DFT results

At the DFT-r2SCAN level, Ba2NiZn4 (I4/mmm) shows a D(E<sub>F</sub>) of 0.70 per eV per atom.
According to DFT-r2SCAN, PdBa<sub>2</sub>Ge<sub>6</sub> (No. 164) has a D(E<sub>F</sub>) of 0.26 per eV per atom.
According to DFT-r2SCAN, ordered Zr<sub>2</sub>Sn<sub>0.5</sub>Ge<sub>0.5</sub>C (No. 187) has a D(E<sub>F</sub>) of 0.31 per eV per atom.
At the DFT-r2SCAN level, GaPdSr<sub>4</sub> (No. 15) shows a D(E<sub>F</sub>) of 0.56 per eV per atom.
At the DFT-r2SCAN level, UPdCu4 (F-43m, No. 216) shows a D(E<sub>F</sub>) of 0.58 per eV per atom.
At the DFT-r2SCAN level, Ag<sub>3</sub>PdCa<sub>4</sub> (No. 123) shows a D(E<sub>F</sub>) of 0.58 per eV per atom.
At the DFT-r2SCAN level, RuMg<sub>23</sub>Y<sub>6</sub> (No. 225) shows a D(E<sub>F</sub>) of 0.67 per eV per atom.
According to DFT-r2SCAN, Y3Ni3Al (Cmcm) has a D(E<sub>F</sub>) of 0.76 per eV per atom.